Q: What does r²SCAN give for NiPt [Pmma, #51]?
A: The C11 is 373 GPa, the C12 is 165 GPa, the C13 is 121 GPa, the C22 is 355 GPa, the C23 is 175 GPa and the C33 is 337 GPa.

Task: estimate the r²SCAN+U result for MnH2Se2O8 [P21/c].
Answer: C44 16.1 GPa, C55 17.1 GPa, C66 15.2 GPa, C15 -2.1 GPa, C25 -2.7 GPa and C35 -2.9 GPa

Task: estimate the r²SCAN+rVV10 result for BaSe3 [Pc].
Answer: C44 12.9 GPa, C55 4.7 GPa, C66 6.9 GPa, C15 -3.4 GPa, C25 2.9 GPa and C35 1.6 GPa

Q: What does r²SCAN give for YPtIn2 [Cmcm, #63]?
A: The C11 is 158 GPa, the C12 is 67.9 GPa, the C13 is 99.8 GPa, the C22 is 167 GPa, the C23 is 66.0 GPa and the C33 is 122 GPa.

Task: estimate the r²SCAN+U result for Y2NiGeO6 [P21/c].
Answer: C44 121 GPa, C55 90.4 GPa, C66 87.7 GPa, C15 -3.1 GPa, C25 -8.5 GPa and C35 18.3 GPa

Task: estimate the r²SCAN result for BaSrAuGe3 [Fmmm].
Answer: C11 127 GPa, C12 22.2 GPa, C13 39.3 GPa, C22 88.3 GPa, C23 20.8 GPa and C33 133 GPa

Task: estimate the r²SCAN result for Hf2TaC3 [Pnma, #62].
Answer: C11 562 GPa, C12 118 GPa, C13 152 GPa, C22 598 GPa, C23 118 GPa and C33 564 GPa

Task: estimate the r²SCAN+rVV10 result for Bi2Cu2Al2S3Cl8 [P63/m, #176].
Answer: C11 71.0 GPa, C12 37.1 GPa, C13 11.3 GPa, C33 29.1 GPa and C44 7.9 GPa

Task: estimate the r²SCAN result for MgAgIn2 [I4/mmm, #139] (remark: elastically unstable).
Answer: C11 85.9 GPa, C12 39.9 GPa, C13 39.0 GPa, C33 83.4 GPa, C44 -1.6 GPa and C66 14.5 GPa

Q: What does r²SCAN give for KNa2P3O6N3H3·2H2O [P-1, #2]?
A: The C24 is -5.1 GPa, the C25 is -3.1 GPa, the C26 is -3.5 GPa, the C34 is 5.6 GPa, the C35 is -4.9 GPa and the C36 is -2.4 GPa.

Task: estimate the r²SCAN result for Zr4PdN2 [Cmcm, #63].
Answer: C44 82.1 GPa, C55 112 GPa and C66 113 GPa

Q: What does r²SCAN give for Na5AmO6 [C2/m]?
A: The C46 is -2.6 GPa.

Task: estimate the r²SCAN result for Hf2Co2Ni5 [C2/m, #12].
Answer: C11 340 GPa, C12 155 GPa, C13 111 GPa, C22 323 GPa, C23 122 GPa and C33 341 GPa

Task: estimate the r²SCAN result for YCu2Al2 [I4/mmm].
Answer: C11 164 GPa, C12 58.3 GPa, C13 84.2 GPa, C33 145 GPa, C44 62.2 GPa and C66 51.9 GPa

Q: What does r²SCAN+rVV10 give for SbSI [Pnma] (remark: elastically unstable)?
A: The C11 is 26.4 GPa, the C12 is 12.0 GPa, the C13 is 11.8 GPa, the C22 is 55.1 GPa, the C23 is 5.0 GPa and the C33 is 27.8 GPa.

Task: estimate the r²SCAN result for CaLa2Mg3 [P4/mmm].
Answer: C11 41.1 GPa, C12 31.0 GPa, C13 23.0 GPa, C33 41.7 GPa, C44 29.0 GPa and C66 35.5 GPa

Q: What does r²SCAN give for Ba9Sc2Si6O24 [R-3, #148]?
A: The C11 is 166 GPa, the C12 is 59.8 GPa, the C13 is 44.8 GPa, the C33 is 174 GPa, the C44 is 46.7 GPa and the C14 is -0.8 GPa.

Q: What does r²SCAN give for CaCu2F9 [P321, #150]?
A: The C11 is 47.9 GPa, the C12 is 8.4 GPa, the C13 is 25.3 GPa, the C33 is 98.2 GPa, the C44 is 33.1 GPa and the C14 is -13.7 GPa.

Q: What does r²SCAN+U give for Ti3NbO8 [P2/m, #10]?
A: The C46 is -1.2 GPa.

Q: What does r²SCAN+rVV10 give for Sr3Ag2Bi4 [C2/m, #12]?
A: The C11 is 48.5 GPa, the C12 is 39.0 GPa, the C13 is 28.5 GPa, the C22 is 70.7 GPa, the C23 is 23.7 GPa and the C33 is 77.3 GPa.

Q: What does r²SCAN+rVV10 and r²SCAN give for CdSb2 [Pna21, #33]?
A: The C11 is 59.9 GPa, the C12 is 30.8 GPa, the C13 is 29.8 GPa, the C22 is 56.0 GPa, the C23 is 33.4 GPa and the C33 is 56.7 GPa.

Q: What does r²SCAN give for Sc4Ga5Al [P4/m, #83]?
A: The C11 is 156 GPa, the C12 is 55.3 GPa, the C13 is 57.9 GPa, the C33 is 153 GPa, the C44 is 81.0 GPa and the C66 is 49.0 GPa.

Task: estimate the r²SCAN result for Y3PtAl5 [P-62m].
Answer: C11 164 GPa, C12 46.5 GPa, C13 61.0 GPa, C33 166 GPa and C44 90.4 GPa

Task: estimate the r²SCAN result for Ba3Al2Ge4 [C2/m, #12].
Answer: C11 70.0 GPa, C12 37.9 GPa, C13 19.8 GPa, C22 98.9 GPa, C23 13.6 GPa and C33 110 GPa

Q: What does r²SCAN give for SrCaGe2N4 [I-4, #82]?
A: The C16 is -5.5 GPa.

Q: What does r²SCAN give for C15b AuBe5?
A: The C11 is 334 GPa, the C12 is 50.3 GPa and the C44 is 124 GPa.

Q: What does r²SCAN+rVV10 and r²SCAN give for AgAlP2Se6 [C2, #5]?
A: The C11 is 101 GPa, the C12 is 39.1 GPa, the C13 is 5.7 GPa, the C22 is 102 GPa, the C23 is 6.7 GPa and the C33 is 33.6 GPa.

Q: What does r²SCAN give for Rb3BiO3 [P213, #198]?
A: The C11 is 28.9 GPa, the C12 is 14.7 GPa and the C44 is 10.0 GPa.

Task: estimate the r²SCAN+rVV10 result for RbTlAu2Se2 [Amm2, #38].
Answer: C44 0.6 GPa, C55 7.7 GPa and C66 3.8 GPa

Task: estimate the r²SCAN result for Mg4CuZn [I422, #97].
Answer: C11 70.0 GPa, C12 63.8 GPa, C13 35.8 GPa, C33 96.7 GPa, C44 37.4 GPa and C66 39.6 GPa

Task: estimate the r²SCAN+rVV10 result for Y4AuTe2Se [P2/m, #10].
Answer: C46 20.7 GPa

Task: estimate the r²SCAN result for TiSn2V2S6 [C2/m, #12].
Answer: C11 107 GPa, C12 19.1 GPa, C13 23.7 GPa, C22 115 GPa, C23 39.3 GPa and C33 119 GPa